According to HSE06, monoclinic MgNiAu$_{2}$O$_{6}$ [C2/c, No. 15] has a computed gap of one spin of 3.21 eV.

At the PBEsol level, tetragonal CoCuAl$_{2}$ [P4/mmm, No. 123] (remark: without LO-TO splitting) shows a highest zone-center phonon frequency of 363 cm⁻¹.

At the MACE-MPA-0 (machine-learned potential) level, rhombohedral YScIn$_{2}$N$_{4}$ [R$\bar{3}$m, No. 166] shows a lowest optical phonon at the zone centre (negative if imaginary) of 67.38 cm⁻¹.

At the r²SCAN with HSE06 band edges level, interstitial Mg in Na6MgS4 [P63mc] (in the growth that favours it most) (remark: further charges may be stable) shows a formation energy with Fermi level at valence band top (charge +2) of -4.29 eV, a formation energy with Fermi level at valence band top (charge +1) of -0.88 eV and a formation energy with Fermi level at valence band top (charge 0) of 2.34 eV.

According to r²SCAN+U, Bi3V16O32 [P1] has a mean Bader basin volume (Bi) of 24.3 Å³, a mean Bader basin volume (V) of 7.3 Å³ and a mean Bader basin volume (O) of 12.3 Å³.

At the r²SCAN+rVV10 level, C13H11BrO2 [P21] shows a bulk over shear modulus of 2.18, a longitudinal sound speed of 3.49 km/s, a transverse sound speed of 1.86 km/s, a mean sound speed of 2.08 km/s, a Debye temperature of 291 K and a minimum lattice thermal conductivity of 0.89 W/(m K).

At the r2SCAN level, LaCu4As3 [P4/mmm] shows a states at the Fermi level per eV per atom of its element (La 5d) of 0.34, a states at the Fermi level per eV per atom of its element (La 4f) of 0.10, a states at the Fermi level per eV per atom of its element (Cu 3d) of 0.16, a states at the Fermi level per eV per atom of its element (As 4s) of 0.020 and a states at the Fermi level per eV per atom of its element (As 4p) of 0.46.

At the r2SCAN level, stannite Cu$_{2}$HgGeS$_{4}$ shows a compliances at 0 K (S11 + S12) of 12.1 1/TPa, a compliances at 0 K (S13) of -8.03 1/TPa and a compliances at 0 K (S33) of 21.3 1/TPa.

According to r2SCAN, tetragonal TiVSn [I4/mmm, No. 139] has a nearest neighbours (V–V) of 2.73 Å and a nearest neighbours (Ti–Sn) of 2.77 Å.

According to PBEsol, trigonal Hg$_{3}$Zn$_{3}$S$_{2}$Te$_{4}$ [P3m1, No. 156] has a lowest optical phonon at the zone centre (negative if imaginary) of 15.34 cm⁻¹.

At the r²SCAN+rVV10 level, a (11$\bar{2}$0) slab of rhombohedral LiPbCl$_{3}$ [R3c, No. 161] (remark: perhaps lowered by a distortion) shows a surface energy of 0.32 J/m².

According to r²SCAN with HSE06 band edges, a-ZrO$_{2}$ covered by Ru$_{3}$Mg (remark: a learned potential made the glass; doubtful) has a hole barrier of 4.087 eV.

According to optB88-vdW, orthorhombic Cu$_{4}$AgGa [Cmmm, No. 65] (cell parameters taken from Au$_{4}$AgGa) has a computed band gap of 0.00 eV.

According to r²SCAN+rVV10, trigonal Ta$_{2}$CTeS [P3m1, No. 156] has an absorption of a small sphere in water (400 to 700 nm) of 14 μm²/μm³ and an absorption of a small sphere in water (700 to 1350 nm) of 4.2 μm²/μm³.

At the PBEsol level, BaMoPO₆ [P312] (remark: not the ground state) shows a formation energy of -2.32 eV per atom.

At the r2SCAN level, Pb2GeSn [Pmm2] shows a lowest optical phonon at the zone centre (negative if imaginary) of 13.76 cm⁻¹.

According to r²SCAN+rVV10, monoclinic Ba$_{2}$(O$_{2}$)F$_{2}$ [C2/m, No. 12] has a formation energy of -3.18 eV per atom.

According to r²SCAN+rVV10 with HSE06 band edges, the point defect O$_{I}$ in alpha-TiNI (Δμ from equilibrium with the host's decomposition products) has a formation energy with Fermi level at valence band top (charge 0) of 1.50 eV and a formation energy with Fermi level at valence band top (charge -1) of 1.51 eV.

At the r2SCAN level, trigonal BaVTeO$_{6}$ [P$\bar{3}$1c, No. 163] shows a volume of 14.9 Å³ per atom.

According to HSE06+D3, monoclinic Te$_{2}$O$_{2}$SeS [Pm, No. 6] has a volume of 20.4 Å³ per atom.

At the r2SCAN level, orthorhombic YVS$_{3}$ [Pnma, No. 62] shows an elastic constant (C44) of 31.5 GPa, an elastic constant (C55) of 37.6 GPa and an elastic constant (C66) of 63.6 GPa.

In the lab, CuGeO3 (Pmma) shows an electronic permittivity of 3 (along y). According to HSE06, monoclinic CuGeO$_{3}$ [P2$_{1}$/c, No. 14] has an electronic permittivity of 4.11, a refractive index of 2.03, a birefringence of 0.103, a reflectance below the gap of 0.115 and an electronic polarisability of 6.20 Å³ per formula unit.

At the HSE06 level, monoclinic MgFeGe$_{2}$O$_{6}$ [P2$_{1}$/c, No. 14] shows a computed band gap of 1.90 eV.

At the HSE06+SOC level, p-type carriers in monoclinic HgCd$_{2}$S$_{3}$ [Cc, No. 9] shows a highest power factor over relaxation time (300 K) of 15 ×10¹⁰ W/(m K² s), a highest power factor over relaxation time (600 K) of 41 ×10¹⁰ W/(m K² s) and a highest power factor over relaxation time (900 K) of 67 ×10¹⁰ W/(m K² s).